Computed values

Ga3NbZn3 (space group R-3m)
functional: r2SCAN
unit cell volume (hexagonal axes): 350.9 Å³
number of atoms in the cell: 21

CsCl-type CsAu (space group Pm-3m)
functional: AM05
unit cell volume: 75.70 Å³
number of formula units Z: 1

Ag3Cd (space group Pnma)
functional: SOGGA
unit cell volume (16 atoms): 273.7 Å³
volume per atom: 17.10 Å³

MoNi8 (space group I4/mmm)
functional: r2SCAN
conventional cell volume (18 atoms): 196.7 Å³